Calculated properties

C₂₄H₂₀BNa (I4̄2m, tetragonal) | r²SCAN and r²SCAN+rVV10 (remark: has imaginary modes) | static permittivity 3.5
BaCO₃ (R3m, rhombohedral) | r2SCAN | static permittivity 7.9 [expt.: BaCO3 (phase not stated): static permittivity 8.53 (291 K, at 0.2 MHz)]